DFT results

We ran r²SCAN on a substitutional La impurity at the Hf site paired with a substitutional La impurity at the Hf site in tetragonal hafnium orthosilicate (space group I4_1/amd) and found that its association energy (energy released on pairing) for La_Hf^{0} + La_Hf^{0} → (La_Hf–La_Hf)^{0} is 0.14 eV, its association energy (energy released on pairing) for La_Hf^{-1} + La_Hf^{0} → (La_Hf–La_Hf)^{-1} is 0.12 eV and its association energy (energy released on pairing) for La_Hf^{-1} + La_Hf^{-1} → (La_Hf–La_Hf)^{-2} is -0.27 eV.